First-principles data

| compound | space group | functional | absorption cross section per unit volume of a small sphere in water from 400 to 700 nm [μm²/μm³] | absorption cross section per unit volume of a small sphere in water from 700 to 1350 nm [μm²/μm³] |
|---|---|---|---|---|
| BaPd4As2 | Cmmm | r2SCAN | 21 | 9.2 |